Computed values

- U2Ni21B6 [Fm-3m]: r²SCAN mass per unit volume 10 g cm⁻³